{"formula": "monoclinic Sc4InBN6", "sg": "Cm, #8", "xc": "PBEsol", "volume of the unit cell [Å³]": 270.5, "number of formula units Z": 2}
{"formula": "monoclinic SnSi5", "sg": "P2/m, #10", "xc": "LDA", "unit cell volume [Å³]": 259.3, "number of formula units Z": 2, "volume per atom [Å³]": 21.61}